Computed values

According to DFT-r2SCAN, Ce2 La1 S4 Y1 [P2/m] has an average net Bader charge per La atom of 1.56 e, an average net Bader charge per Ce atom of 1.52 e, an average net Bader charge per Y atom of 1.80 e and an average net Bader charge per S atom of -1.60 e.
At the DFT-r2SCAN level, Ca2 Cu1 Ge3 [P6/mmm] shows an average net Bader charge per Ca atom of 1.41 e, an average net Bader charge per Cu atom of -0.44 e and an average net Bader charge per Ge atom of -0.80 e.
According to r²SCAN+rVV10, Os1 P4 Rb6 [P63mc] has an average net Bader charge per Rb atom of 0.71 e, an average net Bader charge per Os atom of 0.02 e and an average net Bader charge per P atom of -1.07 e.
According to DFT-r2SCAN, Se1 Ti1 Zr1 [P4/nmm] has an average net Bader charge per Zr atom of 0.89 e, an average net Bader charge per Ti atom of 0.40 e and an average net Bader charge per Se atom of -1.29 e.
According to DFT-r2SCAN, SrCa19 [P4/mmm] has an average net Bader charge per Sr atom of 0.87 e and an average net Bader charge per Ca atom of -0.03 e.
According to DFT-r2SCAN, C3 Ca2 Ru2 [P21/c] has an average net Bader charge per Ca atom of 1.37 e, an average net Bader charge per Ru atom of 0.34 e and an average net Bader charge per C atom of -1.14 e.
At the DFT-r2SCAN level, cubic lead magnesium tungstate shows an average net Bader charge per Pb atom of 1.47 e, an average net Bader charge per Mg atom of 1.77 e, an average net Bader charge per W atom of 3.13 e and an average net Bader charge per O atom of -1.30 e.
According to DFT-r2SCAN, Co4 Rh3 [I4/mmm] has an average net Bader charge per Co atom of 0.18 e and an average net Bader charge per Rh atom of -0.24 e.
At the r²SCAN+rVV10 level, FrTl3Cl8 [P-3m1] shows an average net Bader charge per Fr atom of 0.90 e, an average net Bader charge per Tl atom of 1.16 e and an average net Bader charge per Cl atom of -0.55 e.
At the DFT-r2SCAN level, SrNb2O6 [Pbam] shows an average net Bader charge per Sr atom of 1.70 e, an average net Bader charge per Nb atom of 2.86 e and an average net Bader charge per O atom of -1.24 e.
According to DFT-r2SCAN, Ni1 Zn2 Zr6 [P-62m] has an average net Bader charge per Zr atom of 0.80 e, an average net Bader charge per Ni atom of -1.96 e and an average net Bader charge per Zn atom of -1.41 e.
At the r²SCAN+rVV10 level, C13H15F3N2OS [P21] shows an average net Bader charge per C atom of 0.23 e, an average net Bader charge per H atom of 0.07 e, an average net Bader charge per O atom of -1.34 e, an average net Bader charge per N atom of -1.23 e, an average net Bader charge per S atom of 1.67 e and an average net Bader charge per F atom of -0.68 e.